At the r2SCAN+rVV10 level, CsK2ScCl6 in R3, no. 146 shows a conventional cell volume (hexagonal axes, Z = 3) of 991.2 Å³.
According to MACE-MPA-0 (machine-learned potential), MgZrRhZn in F-43m, no. 216 has a cell volume (16 atoms) of 277.3 Å³.
At the r2SCAN+rVV10 level, SrRhGe in P4/nmm, no. 129 shows a unit cell volume of 147.4 Å³ and a number of formula units Z of 2.
According to DFT-r2SCAN, Zn4As3P5 in P1 has a volume of the conventional unit cell of 251.7 Å³, a number of atoms in the cell of 12 and a volume per atom of 20.98 Å³.
According to DFT-r2SCAN, Pd2InGa5 in Immm has a cell volume of 279.2 Å³ and a number of formula units Z of 2.
According to r2SCAN+rVV10, Sr4Bi2N in Cmmm, no. 65 has a volume of the unit cell (14 atoms) of 426.7 Å³.
At the AM05 level, NaZrAsO5 in C2/c, no. 15 shows a volume of the unit cell (Z = 4) of 440.5 Å³ and a volume per atom of 13.76 Å³.
At the DFT-PBEsol level, Cu6Zn in R-3, no. 148 shows a unit-cell volume (hexagonal axes) of 243.0 Å³ and a number of formula units Z of 3.
At the SevenNet-l3i5 (machine-learned potential) level, hcp Sn in P63/mmc shows a volume of the conventional unit cell of 55.88 Å³, a number of atoms in the cell of 2 and a volume per atom of 27.94 Å³.
At the DFT-r2SCAN level, Na2SbO3F in I4mm, no. 107 shows a unit-cell volume of 181.6 Å³ and a number of atoms in the cell of 14.
According to DFT-HSE06, Au2AgIn2Sn in P-4m2, no. 115 has a conventional cell volume of 140.0 Å³ and a number of atoms in the cell of 6.
According to DFT-r2SCAN, Li3Ga7 in R-3m, no. 166 has a volume of the conventional unit cell (hexagonal axes) of 1053 Å³ and a number of formula units Z of 6.
According to DFT-r2SCAN, Na2GeWN4 in Pmn2_1, no. 31 has a conventional cell volume of 225.9 Å³ and a number of atoms in the cell of 16.
According to DFT-PBEsol, RuPtNiAl3 in P4mm, no. 99 has a unit-cell volume of 78.39 Å³ and a number of atoms in the cell of 6.
According to DFT (LDA), RuAlO4 in P2_1/c, no. 14 (remark: doubtful) has a volume of the unit cell of 113.4 Å³ and a number of atoms in the cell of 12.
At the DFT-PBEsol level, RbLiWO4 in I-4, no. 82 shows a volume of the unit cell of 259.9 Å³, a number of formula units Z of 2 and a volume per atom of 18.57 Å³.
At the DFT-r2SCAN level, GaAlN2 in P3m1 shows a volume of the unit cell of 43.60 Å³, a number of formula units Z of 1 and a volume per atom of 10.90 Å³.
At the r2SCAN+rVV10 level, VPtGa in P63/mmc (remark: not the ground state; doubtful) shows a unit cell volume of 85.15 Å³ and a number of formula units Z of 2.
At the DFT-r2SCAN level, Ti2Pd in P4/nmm, no. 129 shows a unit cell volume of 97.50 Å³, a number of atoms in the cell of 6 and a volume per atom of 16.25 Å³.
According to PBE+U, double perovskite Sr2CoTeO6 has a cell volume V (20 atoms) of 260.6 Å³.
According to DFT-r2SCAN, TiTaN3 in Pnma, no. 62 has a unit cell volume (20 atoms) of 189.4 Å³.
According to r2SCAN+rVV10, SrAg in P63/mmc has a unit-cell volume (8 atoms) of 287.0 Å³.
At the DFT-r2SCAN level, Nb3VCr2Co2 in Cmcm shows a unit-cell volume of 438.7 Å³ and a number of atoms in the cell of 32.
According to PET-OMAD-S (machine-learned potential), KLaSeTe in R3m has a unit cell volume (hexagonal axes, 12 atoms) of 413.1 Å³.
According to DFT-PBEsol, ScAl2As3 in P-6m2, no. 187 has a conventional cell volume of 112.3 Å³ and a number of atoms in the cell of 6.
At the CAM-B3LYP level, CsNaCdO2 in C2/m, no. 12 shows a unit-cell volume of 381.8 Å³ and a number of atoms in the cell of 20.
At the DFT-HSE06 level, ZrSi4C5 in I-4, no. 82 shows a unit cell volume of 226.7 Å³ and a number of atoms in the cell of 20.
According to DFT-PBEsol, In2Ga4AlAsSb6 in Cm has a unit cell volume of 820.6 Å³, a number of formula units Z of 2 and a volume per atom of 29.31 Å³.
At the DFT-PBEsol level, Hg2SnSiAs4 in C2, no. 5 shows a cell volume of 416.6 Å³ and a number of atoms in the cell of 16.
At the DFT-HSE06 level, B2OS2 in Cmc2_1, no. 36 shows a conventional cell volume (20 atoms) of 254.8 Å³ and a volume per atom of 12.74 Å³.
At the TM level, Ta6GaSi in P-6m2, no. 187 shows a unit-cell volume (8 atoms) of 134.9 Å³.
At the DFT-HSE06 level, HfTi2IrAu2Al3 in Amm2 shows a cell volume V of 303.1 Å³, a number of atoms in the cell of 18 and a volume per atom of 16.84 Å³.